formula; symmetry; functional; result
nickel cobalt telluride NiCoTe₄; C2/m, monoclinic; r2SCAN+rVV10; "energy above the convex hull 1 meV atom⁻¹; atomisation energy per atom 3.54 eV per atom; total DOS at the Fermi energy 0.36 per eV per atom; band value of the electronic specific heat coefficient 5.04 mJ/(mol K²); ρ 7.67 g/cc; heat of formation with spin-orbit effects included -0.220 eV per atom"
La-Mg-Ni-In compound La₂Mg₃Ni₂In; Cm, monoclinic; DFT (r2SCAN); "energy above the convex hull 10 meV atom⁻¹; atomisation energy per atom 3.42 eV per atom; total DOS at the Fermi energy 0.43 per eV per atom; band value of the electronic specific heat coefficient 8.00 mJ/(mol K²); ρ 5.46 g/cc"
silver ruthenium oxide AgRuO₄; I-4, tetragonal; DFT (r2SCAN); "energy above the convex hull 99 meV atom⁻¹; atomisation energy per atom 4.00 eV per atom; total DOS at the Fermi energy 0.63 per eV per atom; band value of the electronic specific heat coefficient 8.88 mJ/(mol K²); ρ 4.64 g/cc"
La-Sc-Mg compound La₈ScMg₂; C2/m, monoclinic; DFT (r2SCAN); "energy above the convex hull 62 meV atom⁻¹; atomisation energy per atom 3.53 eV per atom; total DOS at the Fermi energy 1.24 per eV per atom; band value of the electronic specific heat coefficient 32.0 mJ/(mol K²); ρ 5.37 g/cc"
AgAu3Zn6; P21/m; DFT (r2SCAN); "energy above the convex hull 24 meV atom⁻¹; atomisation energy per atom 2.35 eV per atom; total DOS at the Fermi energy 0.24 per eV per atom; band value of the electronic specific heat coefficient 5.6 mJ/(mol K²); ρ 11.81 g/cc; heat of formation with spin-orbit effects included -0.166 eV per atom"
Sc-Mg-Au compound Sc₂MgAu₂; P4/mbm, tetragonal; DFT (r2SCAN); "energy above the convex hull 0.0 meV atom⁻¹; atomisation energy per atom 4.07 eV per atom; total DOS at the Fermi energy 0.80 per eV per atom; band value of the electronic specific heat coefficient 9.50 mJ/(mol K²); ρ 8.29 g/cc; heat of formation with spin-orbit effects included -0.783 eV per atom"
Ba-Ni-Pd-Au compound Ba₆NiPdAu₂; R3, rhombohedral; DFT (r2SCAN); "energy above the convex hull 87 meV atom⁻¹; atomisation energy per atom 3.17 eV per atom; total DOS at the Fermi energy 0.47 per eV per atom; band value of the electronic specific heat coefficient 11.2 mJ/(mol K²); ρ 5.56 g/cc; heat of formation with spin-orbit effects included -0.385 eV per atom"
cesium gallium telluride Cs₃GaTe₄; Imm2, orthorhombic; r2SCAN+rVV10; "energy above the convex hull 97 meV atom⁻¹; atomisation energy per atom 2.82 eV per atom; total DOS at the Fermi energy 0.40 per eV per atom; band value of the electronic specific heat coefficient 7.60 mJ/(mol K²); ρ 4.29 g/cc; heat of formation with spin-orbit effects included -0.902 eV per atom"
thallium chromium chloride Tl₂CrCl₆; Fm-3m, cubic; r2SCAN+U+rVV10; "energy above the convex hull 81 meV atom⁻¹; total DOS at the Fermi energy 0.39 per eV per atom; band value of the electronic specific heat coefficient 8.37 mJ/(mol K²); ρ 5.21 g/cc; heat of formation with spin-orbit effects included -1.119 eV per atom"
Ca-Cu-Bi compound CaCuBi; P6₃/mmc, hexagonal; r2SCAN+rVV10; "energy above the convex hull 53 meV atom⁻¹; atomisation energy per atom 3.54 eV per atom; total DOS at the Fermi energy 0.03 per eV per atom; band value of the electronic specific heat coefficient 0.21 mJ/(mol K²); ρ 7.10 g/cc; heat of formation with spin-orbit effects included -0.545 eV per atom"
Y-Sc-Ni compound YScNi₂; Amm2, orthorhombic; DFT (r2SCAN); "energy above the convex hull 38 meV atom⁻¹; atomisation energy per atom 4.75 eV per atom; total DOS at the Fermi energy 0.74 per eV per atom; band value of the electronic specific heat coefficient 7.00 mJ/(mol K²); ρ 5.72 g/cc"
BaAg3Sn2; C2/m; DFT (r2SCAN); "energy above the convex hull 62 meV atom⁻¹; atomisation energy per atom 3.16 eV per atom; total DOS at the Fermi energy 0.50 per eV per atom; band value of the electronic specific heat coefficient 7.02 mJ/(mol K²); ρ 7.45 g/cc; heat of formation with spin-orbit effects included -0.297 eV per atom"